Simulation summary

Formula  Symmetry  Method  Result
tetragonal Y₂SiS  I4₁/amd  vdW-DF2  unit cell volume (16 atoms) 393.8 Å³; volume per atom 24.61 Å³
trigonal MnTaGaC  P3̄m1  MACE-MPA-0 (machine-learned potential)  unit cell volume (8 atoms) 101.4 Å³